First-principles data

Compound	Symmetry	Case	Method	Remark	Result
C2H4As4	#9	-	rVV10	-	calculated band-gap energy 1.39 eV
PbAs2O6	P-31m	F on O's site, in the growth that favours it most	r2SCAN with HSE06 band edges	-	formation energy E_f of the defect with charge +1 for a Fermi level at the top of the valence band -1.02 eV; formation energy E_f of the defect with charge 0 for a Fermi level at the top of the valence band 2.01 eV; formation energy E_f of the defect with charge -1 for a Fermi level at the top of the valence band 4.51 eV
ZnO	#186	point defect V_O, site 2b at 1/3 2/3 0.29, in the growth that favours it most	r2SCAN with HSE06 band edges	further charges may be stable	energy of defect formation with the Fermi level at the gap centre 0.27 eV
AuSr2	#58	+2.4% biaxial strain in the (010) plane	HSE06	-	lowest ω_opt(Γ) (< 0 if imaginary) 15.43 cm^-1
PaRb2CsO4	#12	-	HSE06	-	calculated band-gap energy 4.25 eV
CrPt2Se6	#12	-	r2SCAN+rVV10	-	ΔH_f -0.49 eV atom⁻¹
MnVCs2F6	#225	-	PBEsol+U	-	lowest ω_opt(Γ) (< 0 if imaginary) 81.45 cm^-1
Y7GdO12	#24	-	r2SCAN and HSE06	-	static k value 12.7
PdCoO2 (01-12) on a MoO3 (100) substrate	-	-	r2SCAN+rVV10	this method failed a lab check: work of separation	interface separation energy 0.66 J/m^2
Zn2SiO4	#121	-	PBEsol	-	C13 97.45 GPa; C33 129.2 GPa; C44 53.83 GPa; Poisson's ratio (Hill) 0.354; speed of sound (longitudinal, polycrystalline) 5.993 km s⁻¹; transverse sound velocity v_t of the polycrystalline aggregate 2.849 km s⁻¹
BaCa2Sb2	P-3m1	-	r2SCAN+rVV10	-	C11 58.5 GPa; C12 26.0 GPa; C13 22.2 GPa; C33 43.9 GPa; C44 25.9 GPa; C14 1.2 GPa
Be2SnGeAs4	I-4	-	r2SCAN	signs depend on the cell's orientation	SHG tensor component d14 52.6 pm/V; SHG tensor component d31 -9.15 pm/V
AlNi2Hf2Sb	#122	-	r2SCAN	-	effective e_33 along the optimum direction 0.26 C m⁻²; maximum longitudinal piezoelectric coefficient d_33* 1.6 pC/N; largest piezoelectric shear constant d 2.9 pC/N; hydrostatic charge coefficient d_h (absolute value) 0.0 pC/N; piezoelectric voltage constant g_33 maximized over crystal orientation 7.3 mV m/N; largest squared thickness coupling factor 0.1 %
Mn3Co2Ni7	Pmmm	-	PET-OMat-S (machine-learned potential)	-	VRH shear modulus G 85.83 GPa; Hill Young's modulus E_H 219.6 GPa; Poisson's ratio (Hill) 0.279; speed of sound (longitudinal, polycrystalline) 5.724 km s⁻¹; transverse sound velocity v_t of the polycrystalline aggregate 3.169 km s⁻¹; Debye temperature from elastic constants 469.4 K
ordered MgS0.2Se0.2Te0.6	#160	-	PET-MAD-S 1.6 (machine-learned potential)	-	lowest ω_opt(Γ) (< 0 if imaginary) 29.44 cm^-1
Fe2P2O7	#12	-	r2SCAN+U shifted to the HSE06 gap	-	absorption threshold for vertical transitions at α = 1 μm⁻¹ 4.18 eV; calculated absorption onset energy minus bandgap 0.16 eV; absorption threshold for vertical transitions at α = 10 μm⁻¹ 6.62 eV; direct absorption coefficient at 589 nm 0.00 per μm; η_max of an ideal 0.5 μm thick solar cell (direct transitions only) 0.0 %
Pt2NbSe3Te3	#8	at 4 GPa	r2SCAN	doubtful: the average over energy may be far from the value at the Fermi level itself, and can even change the other way	DOS near E_F (about ±0.2 eV) 0.475 states/eV per atom
AlPtZr	#190	-	r2SCAN	-	Δ_SC 0.96 meV; superconducting gap spread 23 %; London magnetic penetration depth 130 nm; coherence length ξ 23 nm; phonon-enhanced Sommerfeld coefficient 10 mJ/(K² mol of formula units); sum of the spin-up and spin-down DOS at the Fermi energy 0.79 per eV per atom
CuTl2Cl3F	#71	-	r2SCAN+U	-	unsigned on-site spin magnetic moment (Cu, w/ SOC) 0.70 μB
Ir4ZrHf2Mg	#166	-	r2SCAN	-	bare intraband plasma frequency ħω_p 4.87 eV; minimum unscreened ħω_p over polarizations 4.69 eV; lowest plasmon frequency 14.89 eV; total solar absorptance of an opaque surface 47 %; daylight transmission at 10 nm thickness 38 %; width of the hyperbolic frequency range 0.00 eV
PtSrSb	#187	(11-20) surface, 9.0 Å film	PBEsol	-	E_surf 0.95 J/m^2
InBi3O6	#148	point defect In_i	r2SCAN with HSE06 band edges	further charges may be stable	E_ZPL (electron capture, initial charge +2) 1.77 eV; E_rel (e⁻ capture at q = +2) 1.07 eV; avg. phonon energy (e⁻ capture at q = +2) 23 meV; luminescence band maximum for radiative capture of an electron by the defect with charge +2 0.71 eV; free-to-bound emission linewidth at 300 K (electron capture in charge state +2) 0.57 eV
RhIr	#141	-	PBEsol	-	cell volume per atom 13.7 A^3/atom
In4V2Ca	#139	-	r2SCAN+rVV10	not the ground state	cell volume per atom 21.3 A^3/atom
GaHg2CuS4	#121	-	r2SCAN	doubtful: the gap is so narrow that the bands may be inverted	electron band mass 0.05 m₀
Al2MgCsF9	#15	-	r2SCAN	-	magnetic moment 0.00 μ_B/atom
V3MgSr4O12	#139	-	r2SCAN+U	-	calculated band-gap energy 0.64 eV
Cr2SnGeO8	C2/m	-	r2SCAN+U	-	average net Bader charge per Cr atom 2.11 e; average net Bader charge per Sn atom 2.63 e; average net Bader charge per Ge atom 2.57 e; average net Bader charge per O atom -1.18 e
Cu4CsSe3	#123	-	r2SCAN	-	B_0 43 GPa
Ge–Sb–Te–Se glass (23 at.% Ge, 22 at.% Sb, 19.2 at.% Te and 35.8 at.% Se)	-	-	a learned potential	-	density (d) 5.141 g/cc; atomic number density 32.153 atoms/nm³; mean coordination number ⟨r⟩ 2.870
PtSr2Ge	#38	-	PET-OMAD-S (machine-learned potential)	-	cell volume per atom 27.5 A^3/atom
CdPbSrO4	#10	-	r2SCAN	-	calculated minimum direct band gap with spin-orbit coupling 1.53 eV